cubic Al6Ca4O12Te (I-43m), temperature: 300 by PBEsol → relative contribution of four-phonon processes to the scattering of heat-carrying modes at 300 K, from the Boltzmann transport equation with the PBEsol functional 18.1 %